DFT results

Within r²SCAN, tetragonal Ca5PtGa2 (I4/mcm) is found to have an ωp of 2.43 eV, a r.m.s. Fermi speed of 3.12 ×10⁵ m/s, a product of electrical resistivity ρ and carrier mean free path λ of 27.8 ×10⁻¹⁶ Ω m², an ωp,min of 2.11 eV, a plasma frequency along the direction where it is highest of 2.57 eV and a ρ × λ (best axis) of 25.0 ×10⁻¹⁶ Ω m².
Within r²SCAN, monoclinic SrTeO3 (P21/c) (at 600 K) is found to have a cutoff frequency for 50% of the phonon heat transport in 100 nm grains of 42 cm⁻¹ and a cutoff frequency for 90% of the phonon heat transport in 100 nm grains of 145 cm⁻¹.
Within r²SCAN, hexagonal Pt2Si3 (P63/mmc) is found to have a density ρ of 9.91 g/cm3, a signed distance to the hull of all other phases (positive above) of 17 meV/atom, a cohesive energy of 5.61 eV/atom and a Fermi-level density of states of 0.24 per eV per atom.
rhombohedral LaPuBr6 (R-3) was studied in r²SCAN+rVV10, where its Js equals 0.21 T.
Within r²SCAN+rVV10, amorphous Si5B20C75 (2.945 g/cm3) (remark: a learned potential made the glass; this method failed its lab check; its conductivities tend to be low) is found to have a κAF(300 K) of 1.82 W/mK and a heat diffusivity at room temperature of 0.811 mm²/s.
Within r²SCAN+rVV10 with HSE06 band edges, Te_i in wurtzite CdTe (in the growth that favours it most) is found to have an E_form at the VBM (q = +2) of 1.30 eV, an E_form at the VBM (q = +1) of 1.27 eV, an E_form at the VBM (q = 0) of 1.63 eV, an E_form at the VBM (q = -1) of 3.98 eV and an E_form at the VBM (q = -2) of 5.28 eV.
Within LAK, rhombohedral MgBeZn2Te4 (R3m) is found to have a me* of 0.16 mₑ.
trigonal RbIrSbO6 (P312) (+3.6% shear strain between [11-20] and [0001]) was studied in HSE, where its highest spin moment of any atom equals 1.563 μB.
orthorhombic CsAlCl4 (Pnma) was studied in r²SCAN+rVV10, where its magnetic moment per atom equals 0.00 Bohr magnetons per atom.
Within r²SCAN, the interface between PtGe2 and InAlP2(110) is found to have an interface energy E_int of 0.54 J m⁻².
Within r²SCAN, Pt and Sb on each other's sites in pyrite-type PtSb2 (Pa-3) (charge: 0) is found to have an antisite pair formation energy (nearby sites) of 3.79 eV.
cubic Fe3Si (Fm-3m) (-2.4% uniaxial strain along [001]) was studied in HSE (remark: without LO-TO splitting), where its highest-frequency Γ mode without LO–TO splitting equals 314 cm⁻¹.
rhombohedral Zr2Te3 (R-3) was studied in HSE, where its computed band gap equals 0.00 eV.
Within r²SCAN, BaAg2Al4 (Cmmm) is found to have an electric field gradient (EFG) Vzz at barium nuclei of -1.99 ×10²¹ V/m², a barium electric field gradient (EFG) asymmetry parameter of 0.75, a magnitude of CQ(Ba) of 11.4 MHz and a highest-frequency Ba NQR line of 6.19 MHz.
tetragonal Rh5CuIn4 (P4/mmm) was studied in r²SCAN, where its ΔEf equals -0.41 eV/atom.
monoclinic Pd5Pt5Zn2 (C2/m) was studied in r²SCAN, where its N(EF) with SOC equals 0.94 per eV per atom.